Calculated properties

Compound	Symmetry	Functional	Result
FeGeF6	R-3	DFT-r2SCAN	net magnetic moment μ 0.50 μB per atom
monoclinic MoO2(10-1)/YSi(001) junction	-	r2SCAN+rVV10	work of separation 1.75 J/m²; closest atomic contact across the interface 1.74 Å; contact potential difference Φ(film) − Φ(substrate) 3.00 eV